* C15b ZrCu5, (111) facet, outermost layer half a layer of Cu, subsurface 3 Cu: DFT (r2SCAN) work function 4.41 eV
* Pd5In (space group Cmmm): DFT (r2SCAN) elastic constant (C44) 74.8 GPa, elastic constant (C55) 68.5 GPa, elastic constant (C66) 78.4 GPa
* RbK2CeCl6 (space group P21/c): r2SCAN+U nearest neighbours (Ce–Cl) 2.75 Å, nearest neighbours (K–Cl) 3.12 Å, nearest neighbours (Rb–Cl) 3.15 Å
* Si-Al-B-O glass (cation ratio Si:Al:B = 76:18:6): r2SCAN+rVV10 (remark: a learned potential made the glass) density 2.278 g/cm³, Young's modulus 70.695 GPa, mean coordination of the cations 3.956, mean bond length 1.631 Å, formation energy -2.947 eV/atom
* V2Ag3Au5 (space group Amm2): DFT-PBEsol (remark: doubtful) magnetic moment 0.01 μB per atom
* Sr2Ag (space group I4/mmm), on the lattice of Ba2Ag: DFT (r2SCAN) mean Fermi velocity 4.202 10⁵ m/s, Drude plasma energy (mean over directions) 4.139 eV, Drude plasma energy (in the basal plane) 4.067 eV, Drude plasma energy (along c) 4.279 eV, resistivity times mean free path, ρλ (mean over directions) 16.28 10⁻¹⁶ Ω m², resistivity times mean free path, ρλ (in the basal plane) 16.18 10⁻¹⁶ Ω m²
* Zr2ZnAl3 (space group P63/mmc): DFT (r2SCAN) field gradient Vzz (Zr) -3.08 ×10²¹ V/m², field gradient's asymmetry (Zr) 0.00, quadrupole coupling size (Zr) 13.1 MHz, highest NQR line (Zr) 3.93 MHz, field gradient Vzz (Zn) 3.57 ×10²¹ V/m², field gradient's asymmetry (Zn) 0.00
* LaC8 (space group P6/mmm), (10-11) facet, 6.3 Å film: DFT (LDA) density of states within about 0.2 eV of the Fermi level 0.167 states/eV per atom
* Rh(111) on SrF2(111) (fluorite structure): r2SCAN+rVV10 (remark: this method failed a lab check: a work of adhesion's change between two substrates) work of separation 0.590 J/m², work of adhesion (at most twice the metal's surface energy) 0.593 J/m², contact angle 141 degrees
* FePd4Pt3 (space group Pmmn): DFT (r2SCAN) mean Bader basin volume (Fe) 9.9 Å³, mean Bader basin volume (Pd) 14.9 Å³, mean Bader basin volume (Pt) 16.4 Å³
* LiPuHfS4 (space group Imma): DFT (r2SCAN) effective density of valence states at 300 K 7.7e+19 per cm³, distance to the next valence band of its spin 0.00 eV, distance to the valence top of the other spin 1.82 eV
* Rh7Sn3B2 (space group Cmmm): DFT (r2SCAN) mean Bader basin volume (Rh) 15.9 Å³, mean Bader basin volume (Sn) 16.6 Å³, mean Bader basin volume (B) 5.9 Å³